DFT results

Crystal, Symmetry, Case, Theory, Result
RuCuZn, P4/nmm, -, PET-MAD-S 1.6 (machine-learned potential), lowest Γ-point phonon frequency excluding acoustic modes (imaginary reported as negative) 96.74 cm^-1
Rb4KH5, #166, "-3% biaxial strain parallel to (0001), zero out-of-plane strain", r2SCAN, lowest Γ-point phonon frequency excluding acoustic modes (imaginary reported as negative) 36.27 cm^-1; one-third of the trace of the high-frequency dielectric tensor 2.683; polarization-averaged long-wavelength refractive index 1.638; extraordinary minus ordinary refractive index 0.003
Ba2ZrSnO6, #123, -, PBEsol, lowest Γ-point phonon frequency excluding acoustic modes (imaginary reported as negative) 83.36 cm^-1; one-third of the trace of the high-frequency dielectric tensor 4.796; polarization-averaged long-wavelength refractive index 2.190; extraordinary minus ordinary refractive index 0.005
BaSiN2, #122, -, r2SCAN, lowest Γ-point phonon frequency excluding acoustic modes (imaginary reported as negative) 82.52 cm^-1
Li2HgSiTe4, I-42m, -, r2SCAN, lowest Γ-point phonon frequency excluding acoustic modes (imaginary reported as negative) 33.08 cm^-1
FrFeF6, #166, cell parameters taken from FrRuF6, HSE03, lowest Γ-point phonon frequency excluding acoustic modes (imaginary reported as negative) 20.84 cm^-1
TiHfSb, I4/mmm, on the lattice of TiTaSb, PET-MAD-S 1.6 (machine-learned potential), lowest Γ-point phonon frequency excluding acoustic modes (imaginary reported as negative) 74.65 cm^-1
AgCuZnSiSe4, I-4, -, SOGGA11, lowest Γ-point phonon frequency excluding acoustic modes (imaginary reported as negative) -30.06 cm^-1
VSn2S2Se4, P3m1, -, rVV10, lowest Γ-point phonon frequency excluding acoustic modes (imaginary reported as negative) -112.4 cm^-1
Cd5MgS4Te2, #156, -, PET-OMat-S (machine-learned potential), lowest Γ-point phonon frequency excluding acoustic modes (imaginary reported as negative) 24.92 cm^-1
LaLuS2, #166, -, HSE06, lowest Γ-point phonon frequency excluding acoustic modes (imaginary reported as negative) 82.19 cm^-1
In2Bi2Se5, #164, -, LDA, lowest Γ-point phonon frequency excluding acoustic modes (imaginary reported as negative) 31.58 cm^-1